HSE predicts that a-Si28.2Sc6.2O65.6 (remark: a learned potential made the glass) has a calculated gap with tail states of 5.779 eV.